Simulation summary

r²SCAN predicts that rock salt lanthanum nitride (space group Fm-3m) has a magnetic moment of 0.00 μB per formula unit. r²SCAN predicts that Er2Ni3Si5 (space group Ibam) (remark: 4f moments left out) has a total magnetic moment per formula unit of 0.00 μB. r2SCAN+U gives CoAlBO4 (space group Imma) a magnetic moment of 0.00 μB per formula unit. HSE06 gives Rh4Co (space group I4/m) (remark: another spin order may be lower) a net magnetic moment of 4.20 μB per formula unit. r²SCAN gives LiRuO3 (space group C2/c) a net moment per formula unit of 0.00 μB. r²SCAN gives KTl2MoF6 (space group Fm-3m) (remark: the magnetic order is undecided) a total magnetic moment per formula unit of 3.0 μB. r²SCAN gives Zn3O (space group Pmc2_1) a magnetic moment per formula unit of 0.00 μB. r²SCAN gives Co3NiCu2 (space group Amm2) (remark: another spin order may be lower) a net moment m per formula unit of 6.28 Bohr magnetons.